Computed values

| formula | space group | theory | hyperbolic bandwidth [eV] | average imaginary part of the interband relative permittivity (800–2500 nm) |
|---|---|---|---|---|
| orthorhombic HfRu₆Al₅ | No. 71 | r²SCAN | 0.00 | 31 |
| CaMgPtSn | Amm2 | r²SCAN | 0.00 | 31 |
| La2Pd5Zn3 | Ibam | r²SCAN | 0.00 | 37 |
| Ca2Pt3AuSn4 | P-4m2 | r²SCAN | 0.00 | 35 |
| orthorhombic Ba₂Pd₅As₄ | No. 69 | r²SCAN | 0.00 | 26 |
| tetragonal YPd₂Al₂ | No. 129 | r²SCAN | 0.00 | 31 |
| orthorhombic In₂SnSiP₄ | No. 42 | r²SCAN | 0.02 | 7.6 |
| rhombohedral CaLa₃Rh₈ | No. 160 | r²SCAN | 0.00 | 52 |
| ThCr2Si2-type SrPd₂Sb₂ | - | r²SCAN | 0.00 | 10 |
| hexagonal SrIr | No. 194 | r²SCAN | 1.46 | 6.3 |
| rhombohedral YNiRh₂Ga₄ | No. 166 | r²SCAN | 0.00 | 39 |
| CaNiGe | C2/m | r²SCAN | 0.00 | 27 |
| tetragonal CaSc₄Ir₅ | No. 123 | r²SCAN | 0.00 | 52 |
| orthorhombic La₂Cu₂Au₃ | No. 63 | r²SCAN | 0.00 | 44 |
| Au6Sn2Ge | C2/m | r²SCAN | 0.00 | 61 |
| monoclinic Ni₃In₄ | No. 12 | r²SCAN | 0.00 | 31 |